## ordered W0.25Mo0.75SeS (P3m1), T = 300 K
r2SCAN+rVV10 results
wavenumber below which vibrational modes carry 50% of the heat current: 90 cm^-1
wavenumber below which vibrational modes carry 90% of the heat current: 151 cm^-1

## Y2O2(O2) (C2/m), T = 600 K
DFT-r2SCAN results
wavenumber below which vibrational modes carry 50% of the heat current: 91 cm^-1
wavenumber below which vibrational modes carry 90% of the heat current: 214 cm^-1